Simulation summary

| Compound | Space group | System | Method | Remark | Result |
|---|---|---|---|---|---|
| Ca2LuNbO6 | P21/c | - | r²SCAN | - | elastic stiffness C44 91.3 GPa; elastic stiffness C55 78.4 GPa; elastic stiffness C66 94.9 GPa; elastic stiffness C15 0.5 GPa; elastic stiffness C25 10.3 GPa; elastic stiffness C35 -14.5 GPa |
| ZnSiPAs | Cc | - | MACE-MPA-0 (machine-learned potential) | - | V/N 20.8 Å³/atom |
| Hf₂TaNbC₄ | R-3m | neutral C self-interstitial (Cᵢ), 32-atom cell, μi = μi(pure element) | r²SCAN | - | defect formation energy 4.69 eV |
| amorphous Hf54Ta46 oxide | - | - | r²SCAN+rVV10 | a learned potential made the glass | glass-limit thermal conductivity at 300 K from Cahill's formula 0.86 W/m-K; glass-limit thermal conductivity from Cahill's formula for T ≫ ΘD 0.94 W/m-K; longitudinal sound speed cL 4.44 km s⁻¹; transverse acoustic velocity 2.37 km s⁻¹ |
| Sc₅InGa₄ | P4/mmm | - | r²SCAN | - | average QTAIM atomic volume of Sc 12.6 Å3; average QTAIM atomic volume of In 29.8 Å3; average QTAIM atomic volume of Ga 25.3 Å3 |
| AgFeV₂O₇ | P-1 | - | HSE06 | - | computed smallest direct gap 2.73 eV |
| Al₄GeS₇ | Pmn2₁ | - | r²SCAN | - | DOS effective mass md* of the conduction band 1.4 m_e; conduction band effective density of states Nc at 300 K 4e+19 cm⁻³; spacing of the two lowest CBs 0.00 eV; hole effective mass 3.7 m_e; hole density-of-states effective mass 8.5 m_e; effective valence band density of states (300 K) 6.3e+20 cm⁻³ |
| CaAl2O4 | P63 | - | HSE06 | - | computed band gap 5.99 eV |
| beta-Ga₂O₃ | - | H interstitial neighboring Ti on the Ga site (Hᵢ–Ti_Ga) | PBE0 | - | ε(2+/+) − Ev 3.51 eV |
| Ag₂W₃Mo₃O₁₆ | C2 | - | PBEsol | - | density of states within about 0.4 eV of the Fermi energy 0.205 states/eV per atom |
| Ba₂SiS₄ | Pnma | - | r²SCAN | - | magnetic moment 0.00 μB per atom |
| LiLuTeS | P3m1 | - | HSE06 | - | computed band gap 2.45 eV |
| LiAgGa₂Se₄ | I-4 | - | MACE-MPA-0+D3(BJ) (machine-learned potential) | - | transverse sound velocity vt of the polycrystalline aggregate 1.751 km s⁻¹; Debye temperature from elastic wave velocities 203.9 K |
| SnO(001) (P4/nmm) grown on InP(100) (F-43m) | - | - | r²SCAN+rVV10 with HSE06 band edges | - | valence band discontinuity ΔEv (positive if higher in SnO) 0.71 eV; conduction band discontinuity ΔEc (positive if higher in SnO) -0.43 eV |
| LaYCu2O4 | P-3m1 | - | HSE06 | - | electronic contribution to the dielectric constant 4.06; RI 2.02; optical anisotropy Δn 0.129; sub-bandgap reflectance 0.113; electronic polarizability volume 16.1 Å³ per formula unit |
| BaAg2BiAs | P4/nmm | - | r²SCAN+rVV10 | - | ρλ product along the least favorable axis 250 ×10⁻¹⁶ Ω m² |
| CsGeI₂Br | Cm | - | r²SCAN+rVV10 | - | bromine electric field gradient (Vzz) 32.0 ×10²¹ V/m²; (Vxx − Vyy)/Vzz at the Br site 0.00; absolute value of the nuclear quadrupole coupling constant of bromine 239 MHz; position of the highest-frequency peak in the bromine NQR spectrum 119 MHz |
| Ca₂Rh₃Ir₂B₄ | Fmmm | - | r²SCAN | - | volume-normalized absorption cross section of a small nanosphere in water (400–700 nm) 17 μm²/μm³; volume-normalized absorption cross section of a small nanosphere in water (700–1350 nm) 5.1 μm²/μm³ |
| beta-FeP₄ | - | (0 0 1) surface, P termination above P and Fe | r²SCAN | - | vacuum work function 5.25 eV |
| Ba₄AuSe₃ | Pmmm | - | r²SCAN+rVV10 | - | minimum barium–selenium bond distance d_min 3.28 Å; minimum barium–gold bond distance d_min 3.30 Å |
| La₃Zn₂Ge₂ | Immm | - | r²SCAN | - | plasma frequency ωp 1.92 eV; rms electron group velocity at EF 2.99 ×10⁵ m/s; product of electrical resistivity ρ and carrier mean free path λ 45.1 ×10⁻¹⁶ Ω m²; ħω_p,min 0.81 eV; ωp,max 2.91 eV; ρλ product along the best axis 20.5 ×10⁻¹⁶ Ω m² |
| CrMnFeGe | F-43m | - | r²SCAN | - | electronic density of states at the Fermi level N(EF) 0.62 per eV per atom |
| CaGa₂Se₄ | Fddd | Se self-interstitial (Seᵢ) | r²SCAN with HSE06 band edges | - | emission linewidth at 300 K for electron capture by the -1 charge state 0.41 eV |
| Hf2V3Ru | R-3m | - | r²SCAN | - | absolute value of the nuclear quadrupole coupling constant of vanadium 0.721 MHz; position of the highest-frequency peak in the vanadium NQR spectrum 0.143 MHz; ruthenium electric field gradient (Vzz) 6.41 ×10²¹ V/m²; (Vxx − Vyy)/Vzz at the Ru site 0.00; absolute value of the nuclear quadrupole coupling constant of ruthenium 71.3 MHz; position of the highest-frequency peak in the ruthenium NQR spectrum 21.4 MHz |